| Compound | Symmetry | Theory | Remark | Result |
|---|---|---|---|---|
| Pt2Pd4La3Si6 | No. 99 | DFT-r2SCAN | - | cell volume (Z = 2) 550.2 Å³; volume per atom 18.34 Å³ |
| MgCaS2 | No. 59 | DFT-r2SCAN | - | volume of the unit cell 172.2 Å³; number of atoms in the cell 8 |
| AlIn3N4 | Pmm2 | PBE+D3(BJ) | - | unit-cell volume 143.2 Å³; number of atoms in the cell 8 |
| YCeLi2Se4 | No. 12 | MACE-MPA-0 (machine-learned potential) | - | unit cell volume (16 atoms) 390.0 Å³ |
| C3H6N6O5 | No. 14 | HSE06+D3(BJ) | - | unit cell volume (80 atoms) 776.3 Å³ |
| B2NSb | No. 35 | PBE+D3(BJ) | - | unit cell volume 119.0 Å³; number of formula units Z 2 |
| NaTl3Ag2Mg2Hg2S10 | C222 | DFT-r2SCAN | - | unit cell volume (Z = 2) 1020 Å³; volume per atom 25.49 Å³ |
| alpha-MoB2 | No. 191 | DFT (LDA) | - | volume of the unit cell (Z = 1) 25.39 Å³; volume per atom 8.464 Å³ |
| OsTa2 | No. 129 | DFT-r2SCAN | - | unit cell volume (6 atoms) 100.3 Å³; volume per atom 16.71 Å³ |
| PbHfBa2O6 | No. 123 | SevenNet-0 (machine-learned potential) | - | cell volume V (Z = 1) 156.3 Å³ |
| Sc4Ag3Rh | Im-3m | PET-OMAD-S (machine-learned potential) | - | volume of the conventional unit cell 294.1 Å³; number of atoms in the cell 16; volume per atom 18.38 Å³ |
| Cu6LuSe8 | No. 225 | DFT-PBEsol | - | unit cell volume (60 atoms) 1525 Å³ |
| Hf3O4S2 | P-3m1 | r2SCAN+rVV10 | - | cell volume 263.0 Å³; number of atoms in the cell 18 |
| L12 MnPt3 | No. 221 | PET-OMat-S (machine-learned potential) | - | volume of the unit cell (Z = 1) 60.36 Å³; volume per atom 15.09 Å³ |
| ordered Cd0.875Zn0.125S0.75Se0.25 | No. 156 | DFT-r2SCAN | - | unit cell volume (16 atoms) 408.6 Å³ |
| C14H24Sn2 | No. 12 | r2SCAN+D3(BJ) | - | unit cell volume 848.1 Å³; number of atoms in the cell 80 |
| LaFeIrSi2 | I-4m2 | DFT-r2SCAN | - | unit cell volume (Z = 2) 170.3 Å³ |
| fluorite-type CuAl2 | - | PET-OMAD-S (machine-learned potential) | - | cell volume V 188.0 Å³; number of atoms in the cell 12; volume per atom 15.66 Å³ |
| CaAl2Si2-type Cd2BaAs2 | - | DFT-PBE | - | unit cell volume (5 atoms) 142.5 Å³ |
| Bi2AsPSe8 | No. 1 | DFT (LDA) | doubtful | cell volume V 307.5 Å³; number of atoms in the cell 12 |
| PaLiNaSe3 | No. 11 | r2SCAN+rVV10 | - | unit-cell volume (Z = 2) 296.9 Å³ |
| In2CS | No. 122 | PET-OMat-S+D3(BJ) (machine-learned potential) | - | volume of the conventional unit cell (16 atoms) 331.0 Å³ |
| TaAgLiNaS4 | No. 23 | r2SCAN+rVV10 | - | unit-cell volume 336.2 Å³; number of atoms in the cell 16; volume per atom 21.01 Å³ |
| RuZr2Sc | No. 44 | DFT-r2SCAN | - | volume of the unit cell (8 atoms) 161.4 Å³ |